Calculations on double perovskite NbGdSr$_2$O$_6$ with DFT-r2SCAN yield a field gradient Vzz (Sr) of -4.84 ×10²¹ V/m², a field gradient's asymmetry (Sr) of 0.13, a quadrupole coupling size (Sr) of 35.7 MHz, a highest NQR line (Sr) of 5.94 MHz, a field gradient Vzz (Gd) of 3.53 ×10²¹ V/m² and a field gradient's asymmetry (Gd) of 0.24.
With DFT-r2SCAN, we obtain for SnAg$_2$Pd$_3$ (Cmmm) a field gradient Vzz (Ag) of -2.58 ×10²¹ V/m², a field gradient's asymmetry (Ag) of 0.71, a field gradient Vzz (Sn) of 5.85 ×10²¹ V/m² and a field gradient's asymmetry (Sn) of 0.59.
Calculations on FeGe2RuY (I-4m2) with DFT-r2SCAN yield a field gradient Vzz (Y) of -3.82 ×10²¹ V/m², a field gradient's asymmetry (Y) of 0.04, a field gradient Vzz (Fe) of -1.20 ×10²¹ V/m², a field gradient's asymmetry (Fe) of 0.71, a field gradient Vzz (Ru) of 0.38 ×10²¹ V/m² and a field gradient's asymmetry (Ru) of 0.43.
With r2SCAN+rVV10, we obtain for C$_9$H$_{14}$BrCl$_3$ (P$\bar{1}$) a field gradient Vzz (Br) of 65.8 ×10²¹ V/m², a field gradient's asymmetry (Br) of 0.01, a quadrupole coupling size (Br) of 491 MHz and a highest NQR line (Br) of 245 MHz.
Calculations on C$_{26}$H$_{32}$N$_2$ (P$\bar{1}$) with r2SCAN+rVV10 yield a field gradient Vzz (N) of -13.9 ×10²¹ V/m², a field gradient's asymmetry (N) of 0.02, a quadrupole coupling size (N) of 6.88 MHz and a highest NQR line (N) of 5.20 MHz.
With r2SCAN+rVV10, we obtain for Tl$_3$LiSe$_2$ (C2/m) a field gradient Vzz (Li) of -0.02 ×10²¹ V/m², a field gradient's asymmetry (Li) of 0.45, a quadrupole coupling size (Li) of 0.020 MHz and a highest NQR line (Li) of 0.010 MHz.
With DFT-r2SCAN, we obtain for NiCoHf$_4$P$_2$ (Pm) a field gradient Vzz (Co) of -2.70 ×10²¹ V/m², a field gradient's asymmetry (Co) of 0.44, a quadrupole coupling size (Co) of 27.4 MHz, a highest NQR line (Co) of 5.75 MHz, a field gradient Vzz (Ni) of -2.76 ×10²¹ V/m² and a field gradient's asymmetry (Ni) of 0.78.
With DFT-r2SCAN, we obtain for Zn$_4$P$_6$N$_{12}$S (I$\bar{4}$3m) a field gradient Vzz (Zn) of -1.95 ×10²¹ V/m², a field gradient's asymmetry (Zn) of 0.00, a quadrupole coupling size (Zn) of 5.74 MHz, a highest NQR line (Zn) of 1.72 MHz, a field gradient Vzz (P) of -0.80 ×10²¹ V/m² and a field gradient's asymmetry (P) of 0.00.
With DFT-r2SCAN, we obtain for HfGaAcO$_5$ (C2/c) a field gradient Vzz (Ga) of 3.02 ×10²¹ V/m², a field gradient's asymmetry (Ga) of 0.22, a quadrupole coupling size (Ga) of 12.5 MHz, a highest NQR line (Ga) of 6.30 MHz, a field gradient Vzz (Ac) of 60.2 ×10²¹ V/m² and a field gradient's asymmetry (Ac) of 0.23.
With DFT-r2SCAN, we obtain for Fe$_5$WSc$_2$B$_2$ (P4/mbm) a field gradient Vzz (B) of -0.11 ×10²¹ V/m², a field gradient's asymmetry (B) of 0.96, a quadrupole coupling size (B) of 0.105 MHz and a highest NQR line (B) of 0.060 MHz.
Calculations on ZnMn$_2$ (Cmcm) with DFT-r2SCAN yield a field gradient Vzz (Zn) of 0.65 ×10²¹ V/m², a field gradient's asymmetry (Zn) of 0.16, a quadrupole coupling size (Zn) of 1.90 MHz and a highest NQR line (Zn) of 0.568 MHz.
Calculations on InNiTlF$_6$ (P312) with r2SCAN+U yield a field gradient Vzz (In) of 4.40 ×10²¹ V/m², a field gradient's asymmetry (In) of 0.00, a quadrupole coupling size (In) of 82.2 MHz, a highest NQR line (In) of 13.7 MHz, a field gradient Vzz (F) of -7.08 ×10²¹ V/m² and a field gradient's asymmetry (F) of 0.75.
With r2SCAN+rVV10, we obtain for ZnKRb$_2$Cl$_5$ (I4/mcm) a field gradient Vzz (Rb) of -4.41 ×10²¹ V/m², a field gradient's asymmetry (Rb) of 0.14, a quadrupole coupling size (Rb) of 14.2 MHz, a highest NQR line (Rb) of 7.14 MHz, a field gradient Vzz (K) of -0.63 ×10²¹ V/m² and a field gradient's asymmetry (K) of 0.00.
With DFT-r2SCAN, we obtain for GaMn$_2$N (C2/m) a field gradient Vzz (Mn) of 1.19 ×10²¹ V/m², a field gradient's asymmetry (Mn) of 0.03, a quadrupole coupling size (Mn) of 9.51 MHz, a highest NQR line (Mn) of 2.85 MHz, a field gradient Vzz (Ga) of -11.3 ×10²¹ V/m² and a field gradient's asymmetry (Ga) of 0.16.
Calculations on AlCo$_2$Y$_2$ (Cmmm) with DFT-r2SCAN yield a field gradient Vzz (Y) of -2.87 ×10²¹ V/m², a field gradient's asymmetry (Y) of 0.79, a field gradient Vzz (Co) of -4.17 ×10²¹ V/m², a field gradient's asymmetry (Co) of 0.74, a quadrupole coupling size (Co) of 42.3 MHz and a highest NQR line (Co) of 8.53 MHz.
With DFT-r2SCAN, we obtain for InTi$_4$SbN$_2$ (P$\bar{6}$m2) a field gradient Vzz (In) of -25.2 ×10²¹ V/m², a field gradient's asymmetry (In) of 0.00, a quadrupole coupling size (In) of 470 MHz, a highest NQR line (In) of 78.4 MHz, a field gradient Vzz (Sb) of -20.0 ×10²¹ V/m² and a field gradient's asymmetry (Sb) of 0.00.